Computed values

At the r2SCAN level, a (100) slab of Al₅Fe₆Nb (Immm) (top layer Al5Fe6Nb, then Al5Fe6Nb) shows an outward relaxation of surface Nb atoms relative to the slab center of 0.04 Å.
At the r2SCAN level, a (100) slab of Sn₂SrZn₂ (P2₁/m) (top layer Sn, then SrZnSn) shows an outward relaxation of surface Sn atoms relative to the slab center of 0.10 Å.
According to r2SCAN, a (100) slab of LaS₃Y (P2₁/m) (top layer S, then Y (out of YS), S (out of YS) and LaS) has an outward relaxation of surface S atoms relative to the slab center of -0.27 Å.
According to r2SCAN, a (102) slab of ZrCuSiAs-type AsLaMnO (P4/nmm) (top layer MnO, then As) has an outward relaxation of surface O atoms relative to the slab center of -0.10 Å and an outward relaxation of surface Mn atoms relative to the slab center of -0.18 Å.
At the r2SCAN+rVV10 level, the (11-1) surface of BaSb2F8 (C2/m) (ending in F over 2 F) shows an outward relaxation of surface F atoms relative to the slab center of -1.44 Å.
At the r2SCAN level, a (110) slab of BrCe₃S₈Si₂ (C2/c) (top layer a half-occupied layer of Br, then Ce) shows an outward relaxation of surface Br atoms relative to the slab center of 0.44 Å.
At the r2SCAN level, a (111) slab of GaNi₂O₄ (Fd-3m) (top layer a half-occupied layer of Ni, then Ga) shows an outward relaxation of surface Ni atoms relative to the slab center of -0.04 Å.
According to r2SCAN+U+rVV10, a (010) slab of CrF₈In₂Ti (P-1) (top layer a half-occupied layer of In, then 2 F) has an outward relaxation of surface In atoms relative to the slab center of -0.34 Å.
According to r2SCAN, a (101) slab of Ca₂NiO₄ (I4/mmm) (top layer a half-occupied layer of NiO, then O) has an outward relaxation of surface Ni atoms relative to the slab center of -0.12 Å and an outward relaxation of surface O atoms relative to the slab center of 0.14 Å.
According to r2SCAN, a (112) slab of FeRh₂Sn (I4/mmm) (top layer FeRh2Sn, then FeRh2Sn) has an outward relaxation of surface Fe atoms relative to the slab center of -0.08 Å, an outward relaxation of surface Rh atoms relative to the slab center of -0.15 Å and an outward relaxation of surface Sn atoms relative to the slab center of 0.23 Å.
According to r2SCAN, a (0001) slab of RuV₃Zr₂ (P6₃/mmc) (top layer a half-occupied layer of Ru, then Zr) has an outward relaxation of surface Ru atoms relative to the slab center of -0.26 Å.
According to r2SCAN+rVV10, a (10-1) slab of SbSe₆Te₂ (C2/m) (top layer Se, then Se, Te, Se and Sb) has an outward relaxation of surface Se atoms relative to the slab center of -0.11 Å.
At the r2SCAN level, a (010) slab of AuIn₄PdSr₂ (Amm2) (top layer AuIn4PdSr2, then AuIn4PdSr2) shows an outward relaxation of surface Pd atoms relative to the slab center of -0.20 Å, an outward relaxation of surface Au atoms relative to the slab center of -0.13 Å, an outward relaxation of surface In atoms relative to the slab center of 0.05 Å and an outward relaxation of surface Sr atoms relative to the slab center of -0.04 Å.
According to r2SCAN+rVV10, a (001) slab of AgC₂F₆O₆S₂ (P-1) (top layer 2 F, then F) has an outward relaxation of surface F atoms relative to the slab center of 0.00 Å.
According to r2SCAN, the (001) surface of Ag2SiS3 (P21/c) (ending in half a plane of Ag over 2 S, Ag, S, 2 Si, S, Ag, 2 S and 2 Ag) has an outward relaxation of surface Ag atoms relative to the slab center of -0.92 Å.
At the r2SCAN level, a (21-31) slab of GeO₄Zn₂ (R-3) (top layer Zn, then Zn and O) shows an outward relaxation of surface Zn atoms relative to the slab center of -0.93 Å.